Crystal  Space group  System  Method  Cubic anharmonic force as a percentage of the harmonic force at classical thermal displacements  Percent 4-phonon contribution to τ⁻¹ of heat-carrying phonons  Tunnelling contribution as a percentage of thermal conductivity
BaSrCa$_2$Sb$_2$O  I4mm  absolute temperature 300 K  r2SCAN+rVV10  16  8  3
AgCoO$_2$  P6$_3$/mmc  absolute temperature 300 K  r2SCAN+U  13  8  2
Na$_2$PtS$_2$  Cmc2$_1$  absolute temperature 300 K  r2SCAN  21  15  6
CrON  C2/m  at 600 K  r2SCAN  19  5  3